{"compound": "rhombohedral ScYTe2", "space_group": "R3m", "method": "r2SCAN+rVV10", "convex hull distance ΔE_hull [meV per atom]": 26, "cohesive energy (E_coh) [eV atom⁻¹]": 4.84, "total DOS at the Fermi energy [per eV per atom]": 0.38, "bare linear specific-heat coefficient γb [mJ/(mol K²)]": 3.60, "D_calc [g/cm³]": 5.97, "formation energy with SOC [eV atom⁻¹]": -1.436}
{"compound": "orthorhombic AgNi2Y6", "space_group": "Immm", "method": "r2SCAN meta-GGA", "convex hull distance ΔE_hull [meV per atom]": 13, "cohesive energy (E_coh) [eV atom⁻¹]": 4.34, "total DOS at the Fermi energy [per eV per atom]": 1.06, "bare linear specific-heat coefficient γb [mJ/(mol K²)]": 22.59, "D_calc [g/cm³]": 5.62}
{"compound": "tetragonal Zn2TiY", "space_group": "P4/mmm", "method": "r2SCAN meta-GGA", "convex hull distance ΔE_hull [meV per atom]": 78, "cohesive energy (E_coh) [eV atom⁻¹]": 3.20, "total DOS at the Fermi energy [per eV per atom]": 0.44, "bare linear specific-heat coefficient γb [mJ/(mol K²)]": 4.16, "D_calc [g/cm³]": 5.91}
{"compound": "tetragonal Ga3PdY", "space_group": "I-4m2", "method": "r2SCAN meta-GGA", "convex hull distance ΔE_hull [meV per atom]": 23, "cohesive energy (E_coh) [eV atom⁻¹]": 4.07, "total DOS at the Fermi energy [per eV per atom]": 0.36, "bare linear specific-heat coefficient γb [mJ/(mol K²)]": 4.20, "D_calc [g/cm³]": 7.39}